BiPd₆Mn (P4/mmm) by r2SCAN -> net magnetization 0.61 μB per atom
Zr₄BaSi₂ (P4₂/mnm) by r2SCAN -> formation energy -0.32 eV per atom
Ba2Cu2HfS5 (C2/m), holes by r2SCAN+SOC (remark: The undoped crystal's own electrons and holes change the coefficient by 10 μV/K or more up to 10¹⁹ per cm³ at 600 K and up to 10²⁰ at 900 K, and the second set's often at heavier doping and lower temperature too. Those values, of which some even have their sign reversed, hang on the gap, and on giving electrons and holes the same relaxation time. r2SCAN usually makes a gap too narrow. HSE06 gives these bands a gap of 1.07 eV) -> thermoelectric power at 900 K and a carrier density of 1e+18 cm⁻³ -96 μV K⁻¹, thermoelectric power at 900 K and a carrier density of 1e+19 cm⁻³ 52 μV K⁻¹, thermoelectric power at 900 K and a carrier density of 1e+20 cm⁻³ 276 μV K⁻¹, thermoelectric power at 900 K and a carrier density of 1e+21 cm⁻³ 142 μV K⁻¹
Li₄Ge₂S₅O (Cm) by PBEsol -> volume 17.8 A^3/atom
Tl2Co3Cl8 (C2/m) by r2SCAN+U+rVV10 shifted to the HSE06 gap -> long-wavelength limit of the optical refractive index n∞ 1.90, high-frequency dielectric constant 3.61, refractive index at 589 nm 1.95, long-wavelength refractive-index anisotropy 0.056, birefringence at 589 nm 0.065, Abbe number 26
Pm-3m HoRh(110) on Fm-3m PbSe(100) by r2SCAN+rVV10 -> smallest cross-interface atomic separation 2.56 angstrom
C₁₇H₁₁Cl₂CuN₃ (P1̄) by HSE06 -> calculated smallest direct gap 3.01 eV
tetragonal zinc difluoride, hole carriers by r2SCAN+SOC -> thermoelectric power at 300 K and a carrier density of 1e+18 cm⁻³ 794 μV K⁻¹, thermoelectric power at 300 K and a carrier density of 1e+19 cm⁻³ 597 μV K⁻¹, thermoelectric power at 300 K and a carrier density of 1e+20 cm⁻³ 406 μV K⁻¹, thermoelectric power at 300 K and a carrier density of 1e+21 cm⁻³ 239 μV K⁻¹